Cs2ThF6 in No. 71; r²SCAN shifted to the HSE06 gap; direct absorption onset at α = 1 μm⁻¹: 9.00 eV; theoretical absorption onset relative to the band gap: 0.47 eV; direct absorption onset at α = 10 μm⁻¹: 9.27 eV; coefficient of direct absorption for 589 nm light: 0.00 per μm; ideal solar cell efficiency η (thickness L = 0.5 μm, direct absorption): 0.0 %
TmCrGe in No. 174; DFT (r2SCAN) (remark: 4f moments left out; the magnetic order is undecided); total magnetic moment per atom: 0.00 Bohr magnetons per atom
Ba3Sr3AsP2Br3 in No. 8; GAM (remark: doubtful: it includes the strain energy of another functional's geometry); mixing enthalpy with respect to R3m BaSrPBr and R3m BaSrAsBr: 1.124 meV/atom
Be4CdSe2Te3 in R3m; PET-OMat-S (machine-learned potential); atomic volume: 22.9 Å3/atom